Simulation summary

Q: What does LDA give for AlCuNiMo (Pmmm) (remark: doubtful: it includes the strain energy of another functional's geometry)?
A: The formation energy is -0.05 eV atom⁻¹.

Q: What does PBE give for cubic TiPbO3 (Pm-3m)?
A: The formation energy is -2.25 eV atom⁻¹.
When TiPbO3 (macedonite, P4mm) is measured, the formation enthalpy is -1198.7 kJ/mol, or -2.4847 eV/atom (298.15 K).

Task: estimate the r2SCAN result for PbPtY (P-62m).
Answer: formation energy -0.97 eV atom⁻¹

Q: What does PBE give for Ti2Au2Cd5 (I4/mmm)?
A: The formation energy is -0.19 eV atom⁻¹.

Task: estimate the r2SCAN result for Mn4AsTe3 (P-6m2).
Answer: formation energy -0.46 eV atom⁻¹

Q: What does r2SCAN+rVV10 give for Zn2CoSe3·8H2O (Pmn21)?
A: The formation energy is -0.96 eV atom⁻¹.

Task: estimate the r2SCAN result for D022-type AlNi3.
Answer: formation energy -0.37 eV atom⁻¹
Experimentally, AlNi3 (cubic, Pm-3m) has a formation enthalpy of -0.3967 eV/atom (298 K).

Task: estimate the r2SCAN+rVV10 result for Ca5P8 (C2/m).
Answer: formation energy -1.09 eV atom⁻¹

Task: estimate the r2SCAN result for HgBaO2 (P-6m2).
Answer: formation energy -1.75 eV atom⁻¹

Task: estimate the r2SCAN result for CuBaTeF (P4/nmm).
Answer: formation energy -2.14 eV atom⁻¹

Task: estimate the r2SCAN result for InZn2NaSe4 (R-3m).
Answer: formation energy -0.91 eV atom⁻¹

Q: What does PET-OMat-S (machine-learned potential) give for MgCd2ZnTe2S2 (P1)?
A: The formation energy is -0.70 eV atom⁻¹.

Q: What does PBE give for Rh2KP2 (I4/mmm)?
A: The formation energy is -0.76 eV atom⁻¹.

Task: estimate the LDA result for AlScN2 (R-3m).
Answer: formation energy -1.88 eV atom⁻¹

Q: What does PBEsol give for ZnMgO2 (I4_1/amd)?
A: The formation energy is -2.11 eV atom⁻¹.

Task: estimate the PBE result for ScY3O6 (R-3).
Answer: formation energy -3.57 eV atom⁻¹